Calculated properties

CdBeTe2 (No. 26) was studied in r2SCAN+rVV10 and r2SCAN, where its electron Fröhlich parameter α_e equals 0.520, its e⁻ polaron binding energy equals 14 meV, its polaron-renormalized electron effective mass equals 0.37 mₑ, its Frohlich coupling strength for holes equals 0.582, its hole polaron binding energy equals 16 meV and its polaron effective mass m_p* (holes) equals 0.44 mₑ. RbCdAuS2 (Pcca) was studied in r2SCAN+rVV10 and r2SCAN, where its electron Fröhlich parameter α_e equals 1.80, its e⁻ polaron binding energy equals 35 meV, its polaron-renormalized electron effective mass equals 0.58 mₑ, its Frohlich coupling strength for holes equals 2.67, its hole polaron binding energy equals 53 meV and its polaron effective mass m_p* (holes) equals 1.6 mₑ. BaB2Se4 (No. 66) was studied in r2SCAN+rVV10 and r2SCAN, where its electron Fröhlich parameter α_e equals 1.33, its e⁻ polaron binding energy equals 33 meV, its polaron-renormalized electron effective mass equals 0.68 mₑ, its Frohlich coupling strength for holes equals 1.59 and its hole polaron binding energy equals 39 meV. Cs2NaAu3(CN)6 (No. 194) was studied in r2SCAN, where its electron Fröhlich parameter α_e equals 2.81, its e⁻ polaron binding energy equals 47 meV and its ⟨ħω_LO⟩ equals 16 meV. SmTaO4 (P2/c) was studied in r2SCAN, where its electron Fröhlich parameter α_e equals 2.94, its e⁻ polaron binding energy equals 216 meV, its polaron-renormalized electron effective mass equals 3.0 mₑ, its Frohlich coupling strength for holes equals 3.40, its hole polaron binding energy equals 251 meV and its polaron effective mass m_p* (holes) equals 4.5 mₑ. Within r2SCAN+rVV10 and r2SCAN, Mg4Te3S (No. 25) is found to have an electron Fröhlich parameter α_e of 0.693, an e⁻ polaron binding energy of 28 meV, a polaron-renormalized electron effective mass of 0.31 mₑ, a Frohlich coupling strength for holes of 1.21, a hole polaron binding energy of 49 meV and a polaron effective mass m_p* (holes) of 0.87 mₑ. aluminum oxyhydroxide (AlO(OH)) (No. 36) was studied in r2SCAN+rVV10 and r2SCAN, where its electron Fröhlich parameter α_e equals 1.74, its e⁻ polaron binding energy equals 193 meV, its polaron-renormalized electron effective mass equals 0.63 mₑ, its Frohlich coupling strength for holes equals 3.50, its hole polaron binding energy equals 405 meV and its ⟨ħω_LO⟩ equals 109 meV. CaInGaF6 (P312) was studied in r2SCAN, where its electron Fröhlich parameter α_e equals 6.09, its Frohlich coupling strength for holes equals 10.1 and its ⟨ħω_LO⟩ equals 29 meV.